Computed values

Compound & Symmetry & Case & Functional & Result \\
\hline
MnNb2S6 & C2/m & at 300 K & r²SCAN+rVV10 & frequency ω at which the normalized cumulative κL reaches 50% 60 cm-1; frequency ω at which the normalized cumulative κL reaches 90% 156 cm-1 \\
HfO2 & Pca21 & La on Hf's site next to Sr on Hf's site & r²SCAN & metastable double acceptor level (-/2-) above Ev 0.56 eV \\
La4Pb2O & I4/mmm & -3.6% uniaxial strain along [100] & r²SCAN & density of states N(E) averaged over approximately EF ± 0.2 eV 1.078 states/eV per atom; energy relative to the unstrained structure 10.97 meV atom⁻¹; uniaxial stress (tension positive) -3.548 GPa \\
Ga2Mg9Sr & I41/amd, No. 141 & - & r²SCAN & NN Mg–Ga separation 2.89 Å; NN Sr–Mg separation 3.70 Å \\
Si(001) covered by Au & - & - & r²SCAN & interfacial energy γ 0.43 J m⁻² \\
Sc4HfN4 & R-3m & - & PBEsol + SOC & temperature coefficient of resistivity at 300 K 0.48 % per K; ρ(77 K) 1.2 micro-ohm cm; lowest 8 nm nanowire resistivity among the three axes at 300 K 29 micro-ohm cm; current-weighted average electron MFP ⟨ℓ⟩ at 300 K 7.5 nm; τ_Drude (300 K) 15 fs; Wiedemann–Franz electronic thermal conductivity at 300 K 31 W/(m K) \\
Li2MgN2Zn & R3m, No. 160 & under +1.5% shear between [11-20] and [1-100] & r²SCAN+D4 & low-frequency dielectric constant 12 \\
strontium metaniobate & P21/c, No. 14 & T/K = 600 & r²SCAN & frequency ω at which the normalized cumulative κL reaches 50% 68 cm-1; frequency ω at which the normalized cumulative κL reaches 90% 245 cm-1 \\